First-principles data

compound; space group; system; method; remark; result
BiRhSe; P2_13; F atom occupying a Se lattice site, in the growth regime where the defect forms most readily; r2SCAN with HSE06 band edges; further charges may be stable; formation energy with the Fermi level at midgap 1.39 eV
P4S10; P-1; -; r2SCAN with spin–orbit coupling; -; r2SCAN Eg w/ SOC 2.67 eV
Ba5Sr3Pt2; Ibam; -; DFT-r2SCAN; -; heat of formation -0.4 eV atom⁻¹
monoclinic CaGe2O5; -; La atom occupying a Ca lattice site; DFT-HSE06; -; "(+/0) CTL above the VBM 4.59 eV; (+/0) CTL below the CBM 0.04 eV"